Computed values

r2SCAN run on CuPt₆Y (space group P4/mmm) finished: unscreened intraband plasma energy = 4.90 eV, smallest eigenvalue of the unscreened plasma frequency tensor = 4.60 eV, lowest plasmon energy ħω_pl = 21.63 eV, plasmonic FOM (−Re ε/Im ε) at 633 nm = 0.13, solar absorptance at zero transmittance = 35 %, T_vis of a 10 nm film = 19 %